DFT results

DFT (PBEsol) gives PtIr2O6 (P42/mnm) a conventional cell volume of 191.2 Å³ and a number of atoms in the cell of 18.

rMS-RPBEl predicts that sodium azide (NaN₃) (R3̄m) has a conventional cell volume (hexagonal axes) of 196.1 Å³ and a number of atoms in the cell of 12.

r²SCAN+rVV10 gives F8 Ni1 Ti1 (Pnma) a unit cell volume (40 atoms) of 456.8 Å³.

hybrid DFT (HSE06) predicts that Li2GeO3 (Cmc21) has a unit cell volume (Z = 4) of 254.9 Å³.

optB86b-vdW predicts that As2 Be2 Li1 Na1 (P3̄m1) has a unit cell volume of 102.0 Å³ and a number of formula units Z of 1.

DFT (PBE) gives B6 Ti1 V2 (P6/mmm) a unit cell volume of 72.63 Å³ and a number of atoms in the cell of 9.

DFT (r2SCAN) gives Na3Fe4O8 (R-3m) a unit cell volume (hexagonal axes) of 498.2 Å³ and a number of atoms in the cell of 45.

DFT (r2SCAN) predicts that Fe1 Si3 (Fm3̄m) has a volume of the conventional unit cell (16 atoms) of 190.5 Å³ and a volume per atom of 11.91 Å³.